Computed values

Task: estimate the r²SCAN+rVV10 result for P-3m1 Sc2C(01-11) on I-42m Ag2ZnSnS4(103) (remark: this method failed a lab check: work of separation).
Answer: interfacial work of separation 2.48 J/m2

Q: What does r²SCAN+rVV10 give for Im-3m Cs(110) on Cmcm BaPd(010)?
A: The interfacial work of separation is 0.234 J/m2, the minimum distance across the interface d_min is 4.44 Å and the interfacial contact potential is 0.00483 eV.

Task: estimate the r²SCAN+rVV10 result for pyrite-type PdSb2 (110) grown on cubic LaAlO3 (110) (remark: this method failed a lab check: work of separation).
Answer: interfacial work of separation 0.97 J/m2

Task: estimate the r²SCAN+rVV10 result for cubic YSb (100) grown on cubic BAs (110) (remark: this method failed a lab check: work of separation).
Answer: interfacial work of separation 0.711 J/m2

Task: estimate the r²SCAN+rVV10 result for tetragonal TaO2 (100) grown on cubic V3Sn (110).
Answer: interfacial work of separation 3.12 J/m2, minimum distance across the interface d_min 1.78 Å and interfacial contact potential 0.83 eV

Task: estimate the r²SCAN+rVV10 result for Pt (111) on a rutile-type OsO2 (101) substrate.
Answer: interfacial work of separation 2.09 J/m2, adhesion energy W_ad (capped at twice the metal's surface energy) 2.09 J/m2, equilibrium contact angle 90 deg and interface spacing 1.86 Å

Task: estimate the r²SCAN+rVV10 result for bcc Ta (100) grown on monoclinic HfO2 (11-1) (remark: this method failed a lab check: work of separation).
Answer: interfacial work of separation 2.30 J/m2

Q: What does r²SCAN+rVV10 give for orthorhombic Li2PdO2 (001) grown on orthorhombic PbZrO3 (011)?
A: The interfacial work of separation is 1.06 J/m2, the minimum distance across the interface d_min is 1.87 Å and the interfacial dipole is -1.09 eV.

Task: estimate the r²SCAN+rVV10 result for cubic CaTe (100) grown on rhombohedral Y6WO12 (11-20).
Answer: interfacial work of separation 0.948 J/m2, minimum distance across the interface d_min 2.24 Å and interfacial dipole 2.11 eV

Q: What does r²SCAN+rVV10 give for cubic BaMoO3 (110) grown on cubic BAs (110) (remark: this method failed a lab check: work of separation)?
A: The interfacial work of separation is 1.61 J/m2.

Q: What does r²SCAN+rVV10 give for fcc Rh (100) grown on zinc-blende ZnTe (100) (remark: this method failed a lab check: work of separation)?
A: The interfacial work of separation is 2.74 J/m2.

Task: estimate the r²SCAN+rVV10 result for cubic V3Si (100) grown on rock-salt MgO (100) (remark: this method failed a lab check: work of separation).
Answer: interfacial work of separation 1.35 J/m2

Q: What does r²SCAN+rVV10 give for orthorhombic YGe (001) grown on cubic Cu3TaSe4 (110) (remark: this method failed a lab check: work of separation)?
A: The interfacial work of separation is 1.25 J/m2.

Q: What does r²SCAN+rVV10 give for C15 YRh2 (100) grown on cubic Cs2PtCl6 (100), lattice match 2 (remark: this method failed a lab check: work of separation)?
A: The interfacial work of separation is 0.552 J/m2.

Task: estimate the r²SCAN+rVV10 result for P21 HfZrO4(001) [ferroelectric hafnia (100)] on R-3 MgPdF6(01-12).
Answer: interfacial work of separation 1.32 J/m2, minimum distance across the interface d_min 2.00 Å and interfacial dipole -0.370 eV

Q: What does r²SCAN+rVV10 give for P63/mmc Re(10-11) on I-42d ZnSiAs2(110) (remark: this method failed a lab check: work of separation)?
A: The interfacial work of separation is 3.63 J/m2.

Q: What does r²SCAN+rVV10 give for Mo (110) on a wolframite-type InTaO4 (−111) substrate (remark: this method failed a lab check: a work of adhesion's change between two substrates)?
A: The interfacial work of separation is 2.22 J/m2, the adhesion energy W_ad (capped at twice the metal's surface energy) is 2.22 J/m2 and the equilibrium contact angle is 110 deg.

Q: What does r²SCAN+rVV10 give for hexagonal Co (0001) grown on cubic MgAu (110)?
A: The interfacial work of separation is 2.67 J/m2, the minimum distance across the interface d_min is 2.53 Å and the interfacial contact potential is 0.776 eV.

Q: What does r²SCAN+rVV10 give for cubic ZnSe (110) grown on orthorhombic KNbO3 (010)?
A: The interfacial work of separation is 0.801 J/m2, the minimum distance across the interface d_min is 2.07 Å and the interfacial dipole is 1.77 eV.

Q: What does r²SCAN+rVV10 give for tetragonal AgAlS2 (110) grown on cubic Si (100), lattice match 4?
A: The interfacial work of separation is 1.05 J/m2, the minimum distance across the interface d_min is 2.19 Å and the interfacial dipole is 0.379 eV.

Task: estimate the r²SCAN+rVV10 result for cubic GaP (110) grown on tetragonal AlGaAs2 (112) [zincblende (110)], lattice match 2.
Answer: interfacial work of separation 1.94 J/m2, closest atomic contact across the interface 2.37 Å and interfacial dipole 0.09 eV

Task: estimate the r²SCAN+rVV10 result for hexagonal Hf (10-11) grown on tetragonal Cu2ZnSiTe4 (001), lattice match 2 (remark: this method failed a lab check: work of separation).
Answer: interfacial work of separation 2.40 J/m2

Q: What does r²SCAN+rVV10 give for Fm-3m Ag(110) on Cmcm InVO4(001), fit 2 (remark: this method failed a lab check: work of separation)?
A: The interfacial work of separation is 1.45 J/m2.

Q: What does r²SCAN+rVV10 give for cubic GaAs (110) grown on cubic CdTe (110)?
A: The interfacial work of separation is 0.401 J/m2, the minimum distance across the interface d_min is 2.54 Å and the interfacial dipole is 0.176 eV.

Q: What does r²SCAN+rVV10 give for P-3m1 SnS2(0001) on P21 Te2O5(001), fit 2?
A: The interfacial work of separation is 0.188 J/m2, the minimum distance across the interface d_min is 2.84 Å and the interfacial dipole is 0.00447 eV.

Task: estimate the r²SCAN+rVV10 result for tetragonal Mo2B (101) grown on monoclinic Te2O5 (001) (remark: this method failed a lab check: work of separation).
Answer: interfacial work of separation 2.73 J/m2

Q: What does r²SCAN+rVV10 give for hexagonal MoTe2 (0001) grown on zircon-type YVO4 (100)?
A: The interfacial work of separation is 0.38 J/m2, the minimum distance across the interface d_min is 3.12 Å and the interfacial dipole is -0.24 eV.

Task: estimate the r²SCAN+rVV10 result for P-3m1 SnS2(0001) on P-3m1 CaMg2N2(0001).
Answer: interfacial work of separation 0.719 J/m2, minimum distance across the interface d_min 2.64 Å and interfacial dipole 1.63 eV

Q: What does r²SCAN+rVV10 give for cubic InSb (111)A grown on trigonal TiS2 (0001)?
A: The interfacial work of separation is 0.545 J/m2, the minimum distance across the interface d_min is 2.75 Å and the interfacial dipole is -1.76 eV.

Task: estimate the r²SCAN+rVV10 result for rock-salt PaAs (100) grown on cubic BaO (100) (remark: this method failed a lab check: work of separation).
Answer: interfacial work of separation 1.54 J/m2

Task: estimate the r²SCAN+rVV10 result for Cmcm DyCl3(021) on Fm-3m CeO2(111).
Answer: interfacial work of separation 0.452 J/m2, minimum distance across the interface d_min 2.30 Å and interfacial dipole 1.26 eV

Q: What does r²SCAN+rVV10 give for Fe(110) on LaScO3(100) (orthorhombic perovskite structure) (remark: this method failed a lab check: a work of adhesion's change between two substrates)?
A: The interfacial work of separation is 1.80 J/m2, the adhesion energy W_ad (capped at twice the metal's surface energy) is 1.80 J/m2 and the equilibrium contact angle is 111 deg.